Calculated properties

Formula; Space group; Functional; Density [g/cm³]; Energy above competing phases [meV/atom]; Cohesive energy [eV/atom]; States at Fermi level [per eV per atom]
Zr6Ru7Al16; Fm-3m; r2SCAN+rVV10; 6.07; 26; 5.61; 0.53